Simulation summary

| compound | symmetry | functional | remark | result |
|---|---|---|---|---|
| CaCrF₆ | R3̄, rhombohedral | HSE06 hybrid DFT | doubtful: it relaxed to a cell whose proportions differ from the given one's by over 8% | volume of the conventional unit cell (hexagonal axes) 394.6 Å³; number of formula units Z 3 |
| Ba₂GdSbO₆ | Fm3̄m, cubic | HSE06 hybrid DFT | - | unit cell volume 610.1 Å³; number of atoms in the cell 40; volume per atom 15.25 Å³ |
| CsSrYCl₆ | P312, trigonal | r2SCAN+rVV10 | - | cell volume 329.3 Å³; number of formula units Z 1 |
| Ag₃SbTe₄ | Pmn2₁, orthorhombic | r2SCAN+rVV10 | - | cell volume V (16 atoms) 518.9 Å³; volume per atom 32.43 Å³ |